Calculated properties

DFT-PBEsol predicts that CaMgSb2 (I4/mmm) (remark: without LO-TO splitting) has a highest zone-center phonon frequency of 280 cm-1.
DFT-r2SCAN predicts that Y6Cu5Zn (Cmmm) has a formation energy of -0.2 eV/atom.